Simulation summary

barite (BaSO₄) by r²SCAN -> static permittivity 11.0 [experiment: static permittivity = 7.7 (barite, single crystal, principal axis 3)]
orthorhombic BaYCuTe₃ (Cmcm) by r2SCAN and r2SCAN+rVV10 -> static permittivity 15.5